Calculated properties

r2SCAN meta-GGA predicts that VNbTaO₆ (P4₂nm) (remark: not the ground state) has a magnetic moment per formula unit of 3.00 μB.

r2SCAN meta-GGA gives scheelite-type AgTcO4 (I41/a) a total spin moment per formula unit of 0.00 μB.

r2SCAN+rVV10 gives HfNF (R3̄m) a total magnetic moment per formula unit of 0.00 μB.

rSCAN predicts that tetragonal iron telluride (remark: other calculations of this phase find no net moment) has a total magnetic moment of 2.44 μB per formula unit.

r2SCAN meta-GGA predicts that Sr₅CaAl₂O₈F₂ (Fmm2) has a magnetic moment of 0.00 μB/formula unit.

r2SCAN meta-GGA gives CoCu₂Al₇ (P4/mnc) a net magnetic moment of 0.00 μB/formula unit.

GGA-PBEsol predicts that TbOF (P4/nmm) (remark: another spin order may be lower) has a total spin moment of 6.0 μB/formula unit.

r2SCAN+U gives ZnMn2F6 (P42/mnm) a magnetic moment of 0.00 μB/formula unit.

r2SCAN meta-GGA predicts that ZnAl2Se4 (P-42m) has a net magnetic moment of 0.00 μB/formula unit.

r2SCAN meta-GGA predicts that Cu₁₂GeV₄Te₁₆ (I4̄3m) has a magnetic moment per formula unit of 0.00 μB.

r2SCAN+rVV10 predicts that MnTi₄S₈ (P3̄m1) (remark: the magnetic order is undecided) has a magnetic moment per formula unit of 3.08 μB.

r2SCAN meta-GGA predicts that AuCdAl (F4̄3m) has a total magnetic moment of 0.00 μB per formula unit.

r2SCAN meta-GGA gives BaNi₂Ga₂ (I4/mmm) a net magnetic moment of 0.00 μB per formula unit.

r2SCAN meta-GGA gives Li₂FeCuAs₂ (R3m) a magnetic moment of 0.00 μB/formula unit.

r2SCAN+U gives cubic perovskite BaFeO₃ a magnetic moment of 4.01 μB per formula unit.

r2SCAN meta-GGA gives BaW₆Br₃Cl₁₁ (P31c) a net moment of 0.00 μB per formula unit.